First-principles data

Calculations on La3ThSi8 (P6/mmm) with DFT-r2SCAN yield an incompressibility of 89 GPa. With DFT-r2SCAN, we obtain for Ti2Fe3Ge (P63/mmc) a maximum local magnetic moment of 2.27 μB, a net magnetization of 0.60 T and a modulus of the electron spin polarization P(E_F) of 34 %. Calculations on substitutional P on the S site in Na2Cu4S3 (C2/m) (Wyckoff 4i, x = 0.03, y = 0, z = 0.77, growth conditions giving the defect its lowest formation energy) with r2SCAN with HSE06 band edges yield a ΔH_f (E_F = E_VBM + E_g/2) of 0.43 eV. With SOGGA, we obtain for γ′-Ni3Al (Pm-3m) (+3.6% biaxial strain in the (110) plane) a frequency of the lowest Γ-point optical mode (negative values denote imaginary frequencies) of 188.7 cm⁻¹. Calculations on MgCo6As2P2 (Amm2) with DFT-r2SCAN yield a (ρλ)_max (worst transport axis) of 107 ×10⁻¹⁶ Ω m². Calculations on Al3NPAs (P3m1) (P = 4 GPa) with DFT-PBEsol yield a frequency of the lowest Γ-point optical mode (negative values denote imaginary frequencies) of 67.35 cm⁻¹. With DFT-r2SCAN, we obtain for Er2Te4SO14 (P-1) (remark: 4f levels left out) a calculated direct band gap of 4.03 eV, a calculated E_g (with SOC) of 3.95 eV and a calculated smallest direct gap including spin–orbit coupling (SOC) of 3.99 eV. Calculations on Sr2PtAuIn4 (Amm2) with DFT-r2SCAN yield a (ρλ)_max (worst transport axis) of 23.5 ×10⁻¹⁶ Ω m². With r2SCAN+U+rVV10, we obtain for In3TiBr6 (P21/c) a calculated direct band gap of 1.34 eV. Calculations on pyrochlore Hg2Ni2OF6 (300 K) with r2SCAN+U yield an ω at 50% κ_ph accumulation (100 nm grains) of 53 cm⁻¹ and an ω at 90% κ_ph accumulation (100 nm grains) of 295 cm⁻¹. With r2SCAN+rVV10 with HSE06 band edges, we obtain for interstitial H in CdZnSe2 (P3m1) (in the growth that favours it most) a ΔH_f (E_F = E_VBM + E_g/2) of 1.66 eV. Calculations on Sr2Ag2SeSF2 (P4mm) with DFT-r2SCAN yield a Sr–F nearest-neighbor distance of 2.48 Å, an Ag–S nearest-neighbor distance of 2.69 Å and an Ag–Se nearest-neighbor distance of 2.78 Å. With DFT-r2SCAN, we obtain for LaGdO2 (I41/amd) a density ρ of 8.63 g/cm3, an E_coh of 6.39 eV/atom and a total DOS at the Fermi energy of 0.454 per eV per atom. With r2SCAN+rVV10, we obtain for the 119Sn Mössbauer resonance in MgSnGeBr6 (P42nm) an isomeric shift of Sn referred to CaSnO3 or SnO2 of 4.24 mm/s, a quadrupole splitting ΔE_Q of Sn of 0.24 mm/s, a V_zz(Sn) of 2.55 ×10²¹ V/m² and an EFG asymmetry (Sn) of 0.97. Calculations on the (11-4) surface of Ag3FeV2O8 (C2/c) (O termination above O and O) with r2SCAN+U yield a site-projected magnetic moment of the outermost Fe atoms of 3.90 μB. Calculations on CuAuO2 (C2/m) with DFT-r2SCAN yield an elastic stiffness constant C11 of 53.5 GPa, an elastic stiffness constant C12 of 41.1 GPa, an elastic stiffness constant C13 of 43.8 GPa, an elastic stiffness constant C22 of 290 GPa, an elastic stiffness constant C23 of 71.0 GPa and an elastic stiffness constant C33 of 255 GPa. Calculations on Na2CoPd2O6 (C2/m) with r2SCAN+U yield an energy separation to the next valence band of the same spin of 0.14 eV. Calculations on P63/mmc BN(0001) covered by Fm-3m Au(111) with r2SCAN+rVV10 yield a shortest interatomic distance across the interface of 3.34 Å and a potential step due to the interface dipole of 0.76 eV. Calculations on TbNiGa4 (Cmcm) with DFT-r2SCAN yield a Ni–Ga nearest-neighbor distance of 2.31 Å, a d_NN(Ga–Ga) of 2.58 Å and a Tb–Ga nearest-neighbor distance of 2.89 Å. With PBE0, we obtain for a complex of an Al vacancy and substitutional Y on the Al site in AlN (remark: Y_Al–v_Al can rearrange into a lower defect) an ε(-1/0) − E_v of 2.06 eV, an ε(-2/-1) − E_v of 2.66 eV and an ε(-3/-2) − E_v of 3.22 eV. With DFT-PBEsol, we obtain for Hf3TiO8 (C2/m) (ε_biax = -2.4% in the (001) plane) a frequency of the lowest Γ-point optical mode (negative values denote imaginary frequencies) of 69.49 cm⁻¹, an ε_∞ (isotropic average) of 5.462 and a zero-frequency electronic refractive index (directional average) of 2.337. With DFT-r2SCAN, we obtain for Pt2As2O7 (Fd-3m) a 5d orbital population per Pt atom (occupied states) of 7.6, a centre of gravity of the occupied Pt 5d states with respect to the top of the valence band of -4.73 eV, a 4s orbital population per As atom (occupied states) of 1.8, a centre of gravity of the occupied As 4s states with respect to the top of the valence band of -9.40 eV, a 4p orbital population per As atom (occupied states) of 1.6 and a centre of gravity of the occupied As 4p states with respect to the top of the valence band of -5.11 eV. With DFT-r2SCAN, we obtain for BaIn(BO3)F2 (P63/m) a one-dimensional r.m.s. amplitude of vibration of barium atoms at 298 K of 0.103 Å, a one-dimensional r.m.s. amplitude of vibration of indium atoms at 298 K of 0.090 Å, a one-dimensional r.m.s. amplitude of vibration of boron atoms at 298 K of 0.091 Å, a one-dimensional r.m.s. amplitude of vibration of oxygen atoms at 298 K of 0.105 Å and a one-dimensional r.m.s. amplitude of vibration of fluorine atoms at 298 K of 0.133 Å. Calculations on Cr2MnRu (Pmmm) with DFT-r2SCAN yield an intensity reflection coefficient at 450 nm of 53 %, an intensity reflection coefficient at 550 nm of 52 %, an intensity reflection coefficient at 633 nm of 54 % and an intensity reflection coefficient at 650 nm of 54 %. Calculations on BiGaO3 (Pcca) with DFT-r2SCAN yield a lattice thermal conductivity along the most conductive direction at 300 K (BTE, r2SCAN) of 4.02 W m⁻¹ K⁻¹. With DFT-PBEsol, we obtain for In2Al3N2Sb3 (R3m) an enthalpy of formation of 0.1 eV/atom. With HSE03, we obtain for CaNiIn2 (Cmcm) a calculated band-gap energy of 0.0 eV. With r2SCAN+rVV10, we obtain for K3SnTe3 (P21/c) an elastic stiffness constant C44 of 8.0 GPa, an elastic stiffness constant C55 of 10.2 GPa, an elastic stiffness constant C66 of 9.0 GPa, an elastic stiffness constant C15 of 0.9 GPa, an elastic stiffness constant C25 of 0.1 GPa and an elastic stiffness constant C35 of 2.7 GPa. With rVV10, we obtain for C16H22Br6F2N2Pb (P-1) a calculated minimum direct band gap of 0.792 eV. Calculations on KTcCl5 (P-1) with r2SCAN+rVV10 yield a DOS effective mass m_d* of the conduction band of 5.0 m_e, a conduction band effective density of states N_c at 300 K of 2.8e+20 per cm³, a separation between the lowest conduction band and the next one of the same spin of 0.13 eV, a hole eff. mass of 5.2 m_e, a valence-band density-of-states effective mass of 5.9 m_e and an effective DOS N_v (T = 300 K) of 3.6e+20 per cm³. Calculations on substitutional Si on the Ti site in brookite TiO2 (Pbca) (at the chemical potential limit most favorable to the defect) with r2SCAN with HSE06 band edges yield a formation energy (charge +3, Fermi level at VBM) of -1.29 eV. Calculations on Li on Mg's site in Mg2HgCdS4 (I-42m) (in the growth that favours it most) with r2SCAN with HSE06 band edges (remark: further charges may be stable) yield a formation energy (charge +1, Fermi level at VBM) of 0.53 eV and a formation energy (charge -1, Fermi level at VBM) of 1.70 eV.